Within DFT-r2SCAN, AlMg<sub>2</sub>Ru<sub>2</sub> [I4/mmm] is found to have a lowest plasma energy ħω_p over all polarisations of 2.38 eV and a ⟨ε<sub>2</sub>^inter⟩ (λ = 800–2500 nm) of 28.6.

β-copper(II) pyroarsenate was studied in DFT-r2SCAN, where its theoretical E<sub>g</sub>^dir equals 1.55 eV.

Tl3Y2Br9 [P-3m1] was studied in DFT-HSE06, where its theoretical E<sub>g</sub>^dir equals 4.46 eV.

Within r2SCAN+rVV10, C<sub>2</sub>O<sub>5</sub>Ti [Immm] is found to have a ρ of 2.52 g/cc and a cohesive energy of 6.18 eV per atom.

The (010) surface plane of iron diantimonide [Pnnm] (slab thickness = 9.6 Å) was studied in DFT-r2SCAN (remark: doubtful), where its density of electronic states g(E) within roughly 0.2 eV on either side of the Fermi level equals 0.308 states/eV per atom.

LuNaTe<sub>2</sub> [R-3m] was studied in r2SCAN+rVV10, where its ε(0) equals 13.3.

Within DFT-r2SCAN, Au<sub>3</sub>GeSr [P4mm] is found to have a magnetic moment of 0.00 μB/atom.

As measured, TiAl (phase not stated) has a resistivity of 48.5 μΩ cm (fused sample). γ-TiAl [P4/mmm] (1 + 1 superlattice) was studied in DFT-PBEsol, where its phonon-limited basal-plane resistivity at 300 K equals 16.64 uOhm cm and its mean free path l<sub>e</sub> of conduction electrons at 300 K equals 5.135 nm.